## orthorhombic BaAlH5 (space group No. 33)
DFT-r2SCAN results
specific heat at constant volume at 298 K: 0.467 J/g·K

## CaPtO3 (110) (Cmcm)/cesium hexachloroplatinate (110) (Fm-3m) stack
r2SCAN+rVV10 results
interface separation energy: 0.71 J/m²
shortest nearest-neighbour distance across the interface: 2.41 angstrom
interface dipole barrier: 0.00 eV

## orthorhombic WRh2Pt (space group No. 38)
DFT-r2SCAN results
V/N: 14.4 Å³/atom

## trigonal Pb3P2Se6 (space group No. 147), ε_[1-100] = -2%, uniaxial
DFT-PBEsol results
V/N: 27.7 Å³/atom